First-principles data

* Ba [No. 63]: r²SCAN unit cell volume (4 atoms) 264.4 Å³